Computed values

formula, space group, case, method, remark, result, observed
Sm₄O₄Se₃, Amm2, -, DFT (r2SCAN), -, vibrational entropy (50 K) 35 J/(mol K); vibrational entropy (100 K) 108 J/(mol K); vibrational entropy (200 K) 231 J/(mol K); vibrational entropy (298 K) 321 J/(mol K); vibrational entropy (600 K) 499 J/(mol K); vibrational entropy (1000 K) 636 J/(mol K), -
VNiCuZn, P4mm, -, DFT (r2SCAN), -, energy above hull 53 meV/atom; cohesive energy 3.79 eV/atom; states at Fermi level 0.63 per eV per atom; unenhanced Sommerfeld coefficient 5.96 mJ/(mol K²); density 8.18 g/cm³, -
TiNiPdAl, F-43m, -, DFT (r2SCAN), -, energy above hull 40 meV/atom; cohesive energy 4.92 eV/atom; states at Fermi level 0.83 per eV per atom; unenhanced Sommerfeld coefficient 7.80 mJ/(mol K²); density 7.21 g/cm³, -
NiSbO₄, I4₁md, lattice parameters set to NiPO₄ values, PBEsol+DMFT, -, electronic heat capacity coefficient γ 21.042 mJ/(mol K²), -
LiEuO2, Pnma, -, DFT (r2SCAN), -, vibrational entropy (50 K) 6.8 J/(mol K); vibrational entropy (100 K) 22.8 J/(mol K); vibrational entropy (200 K) 58.4 J/(mol K); vibrational entropy (298 K) 88.4 J/(mol K); vibrational entropy (600 K) 150.8 J/(mol K); vibrational entropy (1000 K) 200.0 J/(mol K), -
Ti₄CoGa₃, P4/mmm, -, DFT (r2SCAN), -, energy above hull 61 meV/atom; cohesive energy 4.45 eV/atom; states at Fermi level 0.64 per eV per atom; unenhanced Sommerfeld coefficient 12.00 mJ/(mol K²); density 6.39 g/cm³, -
LaZrGe, I4/mmm, -, DFT (r2SCAN), -, energy above hull 38 meV/atom; cohesive energy 5.25 eV/atom; states at Fermi level 0.61 per eV per atom; unenhanced Sommerfeld coefficient 4.32 mJ/(mol K²); density 6.44 g/cm³, -
A15 Nb3Sn, Pm-3n, -1% biaxial strain in the (110) plane, PBEsol+DMFT, -, electronic heat capacity coefficient γ 16.808 mJ/(mol K²), "unstrained Nb3Sn (Pm-3n): Sommerfeld coefficient 54 mJ/(mol K²) (0 K, sintered powder, in 52 kG field)"
HfMoB₄, P6/mmm, -, PET-OMAD-S (machine-learned potential), -, entropy at 298.15 K 92.64 J/(mol K), -
Na₄GeO₄, P-1, -, DFT (r2SCAN), -, vibrational entropy (50 K) 10.8 J/(mol K); vibrational entropy (100 K) 49.5 J/(mol K); vibrational entropy (200 K) 133.2 J/(mol K); vibrational entropy (298 K) 200.7 J/(mol K); vibrational entropy (600 K) 340.2 J/(mol K); vibrational entropy (1000 K) 450.9 J/(mol K), -
Sr3BiRhO6, R-3c, -, DFT (r2SCAN), -, vibrational entropy (50 K) 22 J/(mol K); vibrational entropy (100 K) 78 J/(mol K); vibrational entropy (200 K) 190 J/(mol K); vibrational entropy (298 K) 277 J/(mol K); vibrational entropy (600 K) 453 J/(mol K); vibrational entropy (1000 K) 590 J/(mol K), -
FeRhAs₆, C2/m, -, DFT (r2SCAN), -, energy above hull 9 meV/atom; cohesive energy 3.70 eV/atom; states at Fermi level 0.05 per eV per atom; unenhanced Sommerfeld coefficient 0.96 mJ/(mol K²); density 6.81 g/cm³, -
ordered AgGa₀.₅Al₀.₅S₂, I-4, -, PET-OMAD-S (machine-learned potential), -, lowest optical phonon at the zone centre (negative if imaginary) 35.20 cm⁻¹; mean linear thermal expansion coefficient at 300 K 5.049 10⁻⁶/K; mean Grüneisen parameter at 300 K 0.592; heat capacity at constant pressure at 300 K 89.76 J/(mol K); entropy at 298.15 K 130.72 J/(mol K), -
ordered In₀.₂₅Ga₀.₇₅N, Cm, -, DFT (r2SCAN), -, mean linear thermal expansion coefficient at 300 K 3.692 10⁻⁶/K; mean Grüneisen parameter at 300 K 0.809; heat capacity at constant pressure at 300 K 36.38 J/(mol K); entropy at 298.15 K 35.70 J/(mol K), -
Y₃FeAl₅, P-62m, -, PBEsol+DMFT, not the ground state, electronic heat capacity coefficient γ 33.660 mJ/(mol K²), -
Sc6NiSi2, P-62m, -, DFT (r2SCAN), -, energy above hull 50 meV/atom; cohesive energy 4.78 eV/atom; states at Fermi level 0.66 per eV per atom; unenhanced Sommerfeld coefficient 13.95 mJ/(mol K²); density 3.58 g/cm³, -
HfCu₂Zn₃, P6/mmm, -, DFT (r2SCAN), -, energy above hull 23 meV/atom; cohesive energy 3.28 eV/atom; states at Fermi level 0.30 per eV per atom; unenhanced Sommerfeld coefficient 4.20 mJ/(mol K²); density 9.71 g/cm³; formation energy with spin-orbit coupling -0.184 eV/atom, -
BaPdRhO₆, P312, -, DFT (r2SCAN), -, vibrational entropy (50 K) 21.6 J/(mol K); vibrational entropy (100 K) 57.6 J/(mol K); vibrational entropy (200 K) 128.7 J/(mol K); vibrational entropy (298 K) 190.8 J/(mol K); vibrational entropy (600 K) 325.8 J/(mol K); vibrational entropy (1000 K) 434.7 J/(mol K), -
CeCrP₂N₆, C2/c, -, DFT (r2SCAN), -, energy above hull 79 meV/atom; cohesive energy 5.19 eV/atom; states at Fermi level 0.20 per eV per atom; unenhanced Sommerfeld coefficient 4.8 mJ/(mol K²); density 5.29 g/cm³, -
Cu₆ZnIn, Pmm2, -, DFT (r2SCAN), -, energy above hull 28 meV/atom; cohesive energy 3.43 eV/atom; states at Fermi level 0.28 per eV per atom; unenhanced Sommerfeld coefficient 5.20 mJ/(mol K²); density 9.06 g/cm³, -
AgAuZn₅, Imma, -, DFT (r2SCAN), -, energy above hull 37 meV/atom; cohesive energy 2.04 eV/atom; states at Fermi level 0.23 per eV per atom; unenhanced Sommerfeld coefficient 3.71 mJ/(mol K²); density 9.38 g/cm³; formation energy with spin-orbit coupling -0.095 eV/atom, -
Mg₁₄NiGa, Amm2, -, DFT (r2SCAN), -, energy above hull 83 meV/atom; cohesive energy 1.95 eV/atom; states at Fermi level 0.35 per eV per atom; unenhanced Sommerfeld coefficient 13.1 mJ/(mol K²); density 2.34 g/cm³, -
VTaCS₂, P3m1, -, PBEsol+DMFT, -, electronic heat capacity coefficient γ 3.320 mJ/(mol K²), -
Ca₂Co₂As₂N, C2/m, -, DFT (r2SCAN), -, energy above hull 9 meV/atom; cohesive energy 4.22 eV/atom; states at Fermi level 0.38 per eV per atom; unenhanced Sommerfeld coefficient 6.23 mJ/(mol K²); density 5.09 g/cm³, -
CaAgVO₄, Pnma, -, "r2SCAN+U, harmonic, at constant volume", -, harmonic heat capacity at 298 K by r2SCAN+U 137.2 J/(mol K), -
BaCaSn, P4/nmm, -, DFT (r2SCAN), -, isochoric heat capacity (50 K) 40.2 J/(mol K); isochoric heat capacity (100 K) 61.2 J/(mol K); isochoric heat capacity (200 K) 70.8 J/(mol K); isochoric heat capacity (298 K) 72.9 J/(mol K); isochoric heat capacity (600 K) 74.4 J/(mol K); isochoric heat capacity (1000 K) 74.7 J/(mol K), -
MgZr₃N₄, I4/mmm, -, DFT (r2SCAN), -, energy above hull 14 meV/atom; cohesive energy 6.54 eV/atom; states at Fermi level 0.22 per eV per atom; unenhanced Sommerfeld coefficient 4.24 mJ/(mol K²); density 6.30 g/cm³, -
NiBi₃ with 4/8 substitution of Ni atoms by Au and 12/24 substitution of Bi atoms by Ga, -, -, DFT (r2SCAN), it fails the test of stability, volume change on forming from the elements -1.81 %; heat of formation -0.00450 eV/atom; energy above competing phases 0.20 eV/atom, -
SrPdBi, Pnma, -, r2SCAN+rVV10, -, energy above hull 0.0 meV/atom; cohesive energy 3.81 eV/atom; states at Fermi level 0.56 per eV per atom; unenhanced Sommerfeld coefficient 3.96 mJ/(mol K²); density 8.59 g/cm³; formation energy with spin-orbit coupling -0.813 eV/atom, -
CaMg₄In₅, P4/mmm, -, DFT (r2SCAN), -, energy above hull 59 meV/atom; cohesive energy 2.30 eV/atom; states at Fermi level 0.35 per eV per atom; unenhanced Sommerfeld coefficient 8.3 mJ/(mol K²); density 4.94 g/cm³, -
CuS, F-43m, -, PBEsol+DMFT, -, electronic heat capacity coefficient γ 3.870 mJ/(mol K²), -
PdAuBi, I4mm, -, DFT (r2SCAN), -, energy above hull 111 meV/atom; cohesive energy 3.36 eV/atom; states at Fermi level 0.36 per eV per atom; unenhanced Sommerfeld coefficient 2.58 mJ/(mol K²); density 14.12 g/cm³; formation energy with spin-orbit coupling -0.021 eV/atom, -